- WRu3 (space group #221): r²SCAN unit-cell volume (Z = 1) 56.32 Å³
- NiTi (space group #62): PBEsol unit-cell volume 104.9 Å³, number of formula units Z 4
- Fe2RhPt5 (space group #55): r²SCAN unit-cell volume 232.2 Å³, number of formula units Z 2, volume per atom 14.51 Å³
- Ti2GeSi3 (space group Pmma): r²SCAN unit-cell volume 175.9 Å³, number of formula units Z 2, volume per atom 14.66 Å³
- VO2F (space group #14): r2SCAN+rVV10 unit-cell volume (16 atoms) 213.3 Å³, volume per atom 13.33 Å³
- GeSe2 (space group Fdd2): PBE unit-cell volume (Z = 24) 2455 Å³, volume per atom 34.10 Å³
- Ba3Mg2Bi3 (space group #115): PBE unit-cell volume (8 atoms) 321.0 Å³
- MgGeP2 (space group #115): HSE06 unit-cell volume 87.76 Å³, number of formula units Z 1
- ordered In0.75Al0.25As0.25Sb0.75 (space group #156): r²SCAN unit-cell volume 256.2 Å³, number of atoms in the cell 8
- ordered Sc0.75Al0.25N (space group #59): HSE06 unit-cell volume 170.4 Å³, number of atoms in the cell 16
- Ru4IrRh3Co2 (space group #5): PET-OMat-S (machine-learned potential) unit-cell volume 266.9 Å³, number of atoms in the cell 20
- Ir2P3N (space group #4): r²SCAN unit-cell volume 167.0 Å³, number of formula units Z 2